r2SCAN+rVV10 predicts that a film of hexagonal CaTa₄O₁₁ (101̄2) on orthorhombic ScAlN₂ (010) [wurtzite (10-10)] has a shortest distance across of 1.96 Å and an interface dipole of 1.96 eV.

r2SCAN+rVV10 predicts that a film of cubic Ag (100) on tetragonal ZnIn₂Te₄ (100) has a shortest distance across of 2.73 Å and an interface dipole of -0.741 eV.

r2SCAN+rVV10 predicts that a film of cubic CoSi (100) on tetragonal AgTaF₆ (001) has a shortest distance across of 2.17 Å and an interface dipole of -0.31 eV.

r2SCAN+rVV10 gives a film of cubic YZn (100) on tetragonal ZnP₂ (001) a shortest distance across of 2.82 Å and an interface dipole of -0.59 eV.

r2SCAN+rVV10 predicts that a film of hexagonal Ru (101̄0) on cubic BaF₂ (110) has a shortest distance across of 2.29 Å and an interface dipole of 2.82 eV.

r2SCAN+rVV10 gives a film of hexagonal WC (112̄0) on orthorhombic NdBO₃ (100) a shortest distance across of 2.03 Å and an interface dipole of 1.59 eV.

r2SCAN+rVV10 gives Fm-3m YB12(111) on Fm-3m Cu(111), fit 2 a shortest distance across of 2.07 Å.

r2SCAN+rVV10 predicts that P-3m1 Sb2Te(0001) on R-3m YOF(0001) has a shortest distance across of 3.17 Å and an interface dipole of 0.15 eV.

r2SCAN+rVV10 gives a film of rhombohedral Ti₂O₃ (0001) on cubic CdSe (110), fit 2 a shortest distance across of 2.42 Å and an interface dipole of -1.25 eV.

r2SCAN+rVV10 predicts that a film of cubic NbRh₃ (100) on monoclinic As₂Te₃ (001) has a shortest distance across of 2.35 Å and an interface dipole of 0.49 eV.

r2SCAN+rVV10 gives a film of cubic Au (111) on rhombohedral Ba₂BiSbO₆ (101̄1) a shortest distance across of 2.21 Å and an interface dipole of 1.70 eV.

r2SCAN+rVV10 predicts that a film of cubic Nb₃Te (100) on monoclinic AlGa₃N₄ (010) [wurtzite (11-20)] has a shortest distance across of 1.96 Å and an interface dipole of -0.70 eV.